SevenNet-l3i5 (machine-learned potential) predicts that LuSeF (P4/nmm) has a volume of 17 Å³/atom.